HSE06 gives orthorhombic LaSiH (Cmcm) a calculated energy band gap of 0.00 eV. r2SCAN+rVV10 shifted to the HSE06 gap gives tetragonal RbKLi2Te2 (P4mm) an E_onset (direct absorption, α = 1/μm) of 3.29 eV, a calculated absorption onset energy minus bandgap of 0.07 eV, an E_onset (direct absorption, α = 10/μm) of 3.83 eV, an α_dir(589 nm) of 0.00 per μm and a theoretical maximum power conversion efficiency of a 0.5 μm thick solar cell from direct absorption of 2.2 %.